First-principles data

MnB2S4O16 (space group P21/c) / r²SCAN+U / heat capacity at 50 K and constant volume 64 J/(mol K) / heat capacity at 100 K and constant volume 138 J/(mol K) / heat capacity at 200 K and constant volume 248 J/(mol K) / heat capacity at 298 K and constant volume 331 J/(mol K) / heat capacity at 600 K and constant volume 472 J/(mol K) / heat capacity at 1000 K and constant volume 529 J/(mol K)
Sr2Sb (space group I4/mmm) / r²SCAN+rVV10 / formation energy relative to the convex hull 30 meV per atom / atomization energy per atom 3.29 eV/atom / electronic density of states at the Fermi level N(EF) 0.27 per eV per atom / unrenormalised electronic heat capacity coefficient 1.95 mJ/(mol K²) / crystal density 4.43 g/cc / formation energy with SOC -1.057 eV/atom
WMoTeSeS2 (space group P3m1) / r²SCAN+rVV10 / vibrational contribution to the entropy at 50 K 13.8 J/(mol K) / vibrational contribution to the entropy at 100 K 47.4 J/(mol K) / vibrational contribution to the entropy at 200 K 114.0 J/(mol K) / vibrational contribution to the entropy at 298 K 164.4 J/(mol K) / vibrational contribution to the entropy at 600 K 262.8 J/(mol K) / vibrational contribution to the entropy at 1000 K 337.8 J/(mol K)
Y6RhGa2 (space group P-62m) / r2SCAN / formation energy relative to the convex hull 55 meV per atom / atomization energy per atom 4.52 eV/atom / electronic density of states at the Fermi level N(EF) 0.41 per eV per atom / unrenormalised electronic heat capacity coefficient 8.73 mJ/(mol K²) / crystal density 5.57 g/cc
ordered Sc3In0.75Ga0.25 (space group P4/mmm) / r2SCAN / formation energy relative to the convex hull 29 meV per atom / atomization energy per atom 4.01 eV/atom / electronic density of states at the Fermi level N(EF) 0.62 per eV per atom / unrenormalised electronic heat capacity coefficient 5.84 mJ/(mol K²) / crystal density 4.37 g/cc
orthorhombic Cu2GeSe3 (space group Imm2) / r2SCAN / vibrational contribution to the entropy at 50 K 30.6 J/(mol K) / vibrational contribution to the entropy at 100 K 84.6 J/(mol K) / vibrational contribution to the entropy at 200 K 168.0 J/(mol K) / vibrational contribution to the entropy at 298 K 223.8 J/(mol K) / vibrational contribution to the entropy at 600 K 325.8 J/(mol K) / vibrational contribution to the entropy at 1000 K 401.4 J/(mol K) [experiment: standard entropy 223.4 J/(mol K) (298 K, EMF)]
HfRu2B2 (space group I4/mmm) / PBEsol+DMFT / electronic specific heat coefficient Cel/T 6.780 mJ/(mol K²)
Sc6Ga2C (space group Fm-3m) / r2SCAN / minimum optical phonon frequency ω_min at the Γ point (imaginary modes negative) 66.26 cm-1 / coefficient of linear expansion at room temperature averaged over the three principal axes 10.92 10⁻⁶/K / average Grüneisen parameter at room temperature 1.337 / isobaric heat capacity Cp at room temperature 208.71 J/(mol K) / entropy at 298.15 K 267.48 J/(mol K)
Sc2WB6 (space group P6/mmm) / PET-OMAD-S (machine-learned potential) / minimum optical phonon frequency ω_min at the Γ point (imaginary modes negative) 210.5 cm-1 / coefficient of linear expansion at room temperature averaged over the three principal axes 7.677 10⁻⁶/K / average Grüneisen parameter at room temperature 1.763 / isobaric heat capacity Cp at room temperature 143.73 J/(mol K) / entropy at 298.15 K 107.64 J/(mol K)
Y2Ge3 (space group Immm) / r2SCAN / formation energy relative to the convex hull 25 meV per atom / atomization energy per atom 4.78 eV/atom / electronic density of states at the Fermi level N(EF) 0.32 per eV per atom / unrenormalised electronic heat capacity coefficient 3.80 mJ/(mol K²) / crystal density 6.03 g/cc
PuPtHg (space group Cmcm) / r2SCAN / formation energy relative to the convex hull 0.0 meV per atom / atomization energy per atom 3.92 eV/atom / electronic density of states at the Fermi level N(EF) 0.64 per eV per atom / unrenormalised electronic heat capacity coefficient 4.53 mJ/(mol K²) / crystal density 15.35 g/cc / formation energy with SOC -0.778 eV/atom
Sr3Al2As4 (space group C2/c) / r²SCAN+rVV10 / vibrational contribution to the entropy at 50 K 37.8 J/(mol K) / vibrational contribution to the entropy at 100 K 114.3 J/(mol K) / vibrational contribution to the entropy at 200 K 234.0 J/(mol K) / vibrational contribution to the entropy at 298 K 315.9 J/(mol K) / vibrational contribution to the entropy at 600 K 467.1 J/(mol K) / vibrational contribution to the entropy at 1000 K 580.5 J/(mol K)
HfTiSnO6 (space group P42nm) / r2SCAN / heat capacity at 50 K and constant volume 21.6 J/(mol K) / heat capacity at 100 K and constant volume 63.9 J/(mol K) / heat capacity at 200 K and constant volume 132.3 J/(mol K) / heat capacity at 298 K and constant volume 169.2 J/(mol K) / heat capacity at 600 K and constant volume 207.0 J/(mol K) / heat capacity at 1000 K and constant volume 217.8 J/(mol K)
indium gallium zinc silicon oxide glass (Ga/(In+Ga+Zn+Si) = 0.17, Zn/(In+Ga+Zn+Si) = 0.17, Si/(In+Ga+Zn+Si) = 0.11) / r²SCAN+rVV10 (remark: a learned potential made the glass) / phonon contribution to the entropy at room temperature 2.54 k_B per atom / zero-point vibrational energy 67.2 meV per atom
Cu3(TeO3)2Br2 (space group C2/m) / r²SCAN+rVV10 / heat capacity at 50 K and constant volume 83 J/(mol K) / heat capacity at 100 K and constant volume 153 J/(mol K) / heat capacity at 200 K and constant volume 226 J/(mol K) / heat capacity at 298 K and constant volume 264 J/(mol K) / heat capacity at 600 K and constant volume 304 J/(mol K) / heat capacity at 1000 K and constant volume 317 J/(mol K)
MgZr2Pd9 (space group P4/mmm) / r2SCAN / formation energy relative to the convex hull 0.0 meV per atom / atomization energy per atom 4.91 eV/atom / electronic density of states at the Fermi level N(EF) 0.39 per eV per atom / unrenormalised electronic heat capacity coefficient 11.0 mJ/(mol K²) / crystal density 10.22 g/cc
Ca7Si3N2 (space group P2/m) / r2SCAN / formation energy relative to the convex hull 80 meV per atom / atomization energy per atom 3.91 eV/atom / electronic density of states at the Fermi level N(EF) 0.18 per eV per atom / unrenormalised electronic heat capacity coefficient 5.0 mJ/(mol K²) / crystal density 2.46 g/cc
Cs2Sr2(CO3)3 (space group I213) / r2SCAN / heat capacity at 50 K and constant volume 102 J/(mol K) / heat capacity at 100 K and constant volume 182 J/(mol K) / heat capacity at 200 K and constant volume 240 J/(mol K) / heat capacity at 298 K and constant volume 274 J/(mol K) / heat capacity at 600 K and constant volume 339 J/(mol K) / heat capacity at 1000 K and constant volume 371 J/(mol K)
Sc2RhSi3 (space group Cm) / r2SCAN / formation energy relative to the convex hull 95 meV per atom / atomization energy per atom 5.41 eV/atom / electronic density of states at the Fermi level N(EF) 0.57 per eV per atom / unrenormalised electronic heat capacity coefficient 8.04 mJ/(mol K²) / crystal density 4.77 g/cc
Co2S (space group Cmcm), applied [001]–[100] shear of +1.5% / PBEsol+DMFT / electronic specific heat coefficient Cel/T 8.457 mJ/(mol K²)
amorphous Co66Fe20B14 / r2SCAN (remark: a learned potential made the glass) / phonon contribution to the entropy at room temperature 3.20 k_B per atom / zero-point vibrational energy 44.8 meV per atom
La2Pd4GeSi3 (space group P-4m2) / r2SCAN / formation energy relative to the convex hull 23 meV per atom / atomization energy per atom 5.13 eV/atom / electronic density of states at the Fermi level N(EF) 0.51 per eV per atom / unrenormalised electronic heat capacity coefficient 12.0 mJ/(mol K²) / crystal density 7.66 g/cc
BaPdPt2In4 (space group R-3m) / r2SCAN / formation energy relative to the convex hull 75 meV per atom / atomization energy per atom 4.03 eV/atom / electronic density of states at the Fermi level N(EF) 0.32 per eV per atom / unrenormalised electronic heat capacity coefficient 6.16 mJ/(mol K²) / crystal density 9.70 g/cc / formation energy with SOC -0.625 eV/atom
Hf3GeP2 (space group Immm) / r2SCAN / formation energy relative to the convex hull 44 meV per atom / atomization energy per atom 6.10 eV/atom / electronic density of states at the Fermi level N(EF) 0.34 per eV per atom / unrenormalised electronic heat capacity coefficient 4.86 mJ/(mol K²) / crystal density 10.04 g/cc / formation energy with SOC -1.141 eV/atom
Ca3Pd7Cu2 (space group R-3m) / r2SCAN / formation energy relative to the convex hull 10 meV per atom / atomization energy per atom 4.12 eV/atom / electronic density of states at the Fermi level N(EF) 0.36 per eV per atom / unrenormalised electronic heat capacity coefficient 10.3 mJ/(mol K²) / crystal density 7.72 g/cc
Sr2PtSn3 (space group Fmmm) / r2SCAN / formation energy relative to the convex hull 53 meV per atom / atomization energy per atom 3.93 eV/atom / electronic density of states at the Fermi level N(EF) 0.40 per eV per atom / unrenormalised electronic heat capacity coefficient 5.64 mJ/(mol K²) / crystal density 6.71 g/cc / formation energy with SOC -0.740 eV/atom
LaHBr2 (space group P63/mmc) / r²SCAN+rVV10 / vibrational contribution to the entropy at 50 K 19.6 J/(mol K) / vibrational contribution to the entropy at 100 K 52.8 J/(mol K) / vibrational contribution to the entropy at 200 K 98.8 J/(mol K) / vibrational contribution to the entropy at 298 K 128.8 J/(mol K) / vibrational contribution to the entropy at 600 K 188.4 J/(mol K) / vibrational contribution to the entropy at 1000 K 236.4 J/(mol K)
BaSrCaRuO6 (space group I-4) / PBEsol+DMFT / electronic specific heat coefficient Cel/T 50.05 mJ/(mol K²)
Se-Ge-As-Te glass (25 at.% Ge, 17 at.% As and 14 at.% Te, balance Se) / r²SCAN+rVV10 (remark: a learned potential made the glass) / phonon contribution to the entropy at room temperature 4.94 k_B per atom / zero-point vibrational energy 26.7 meV per atom
ordered Ba0.75Sr0.25Mg (space group P4/mmm) / r2SCAN / formation energy relative to the convex hull 31 meV per atom / atomization energy per atom 1.89 eV/atom / electronic density of states at the Fermi level N(EF) 0.78 per eV per atom / unrenormalised electronic heat capacity coefficient 3.66 mJ/(mol K²) / crystal density 3.04 g/cc
YMgAuO3 (space group R3m) / PET-MAD, harmonic, at constant volume, on a structure that the potential relaxed and DFT didn't / lattice specific heat Cv at 298 K (harmonic phonons, ML potential) 120.0 J/(mol K)
ZrTa2Ru3 (space group P4/mmm) / r2SCAN / formation energy relative to the convex hull 46 meV per atom / atomization energy per atom 7.23 eV/atom / electronic density of states at the Fermi level N(EF) 0.65 per eV per atom / unrenormalised electronic heat capacity coefficient 9.24 mJ/(mol K²) / crystal density 12.76 g/cc / formation energy with SOC -0.487 eV/atom